DFT results

Task: estimate the DFT (r2SCAN) result for tetragonal CaIrAlSi2 (I-4m2, #119).
Answer: ε2^inter(3 eV) 13 and ε2^inter(5 eV) 9.2